Calculated properties

r²SCAN+rVV10 with HSE06 band edges predicts that TiN (001) on a corundum-structured In2O3 (01−12) substrate has a φBn of -0.78 eV.

r²SCAN+rVV10 with HSE06 band edges gives a P4/mmm FePt (101)/R-3m Sr3P2O8 (0001) stack (remark: this method failed a lab check: a barrier's change between two metals on one substrate) a φBn of 3.37 eV and a φBp of 4.16 eV.

r²SCAN with HSE06 band edges gives Hf3Si2 on Si (111), with segregated F (remark: this method failed its lab check) a φBn of 0.33 eV and a φBp of 0.79 eV.

r²SCAN with HSE06 band edges gives Mg5Ga2 on 4H-SiC (000-1) (remark: this method failed its lab check) a φBn of 1.07 eV and a φBp of 2.06 eV.

r²SCAN with hybrid band edges gives a Sr0.7Ta0.3O1.45/GaN stack (remark: a learned potential made the glass; this method failed a lab check: barrier for electrons) a CBO (Sr0.7Ta0.3O1.45 relative to GaN) of 1.515 eV.

r²SCAN with HSE06 band edges gives VGe2 on InGaP2 (001) (remark: this method failed its lab check) a φBn of 0.85 eV and a φBp of 0.88 eV.

r²SCAN+rVV10 with HSE06 band edges predicts that Ni(111) on Ga2O3(100) (β-gallia structure) has a φBn of 0.54 eV. In the lab, Ni on Ga2O3 (β) shows a Schottky barrier for electrons of 1.3 eV (Si-doped layer, ideality factor 1.07, J-V).

r²SCAN with HSE06 band edges gives Cu on CdTe (110) (remark: this method failed a lab check: a barrier's change between two contacts on one III–V crystal; this method failed a lab check: a barrier's change between two nitrides or other such compounds on Si or Ge) a φBn of 0.139 eV and a φBp of 1.10 eV. Measurements on Cu on CdTe find a Schottky barrier for electrons of 0.82 eV (300 K, n-type) and a Schottky barrier for holes of 0.65 eV (p-type, Br2-methanol-etched surface).